DFT results

The point defect N_Mo in layered hexagonal MgMoN2 was studied in r2SCAN with HSE06 band edges, where its no. of unpaired e⁻ (charge 0) equals 1, its no. of unpaired e⁻ (charge -1) equals 0.00 and its no. of unpaired e⁻ (charge -2) equals 1.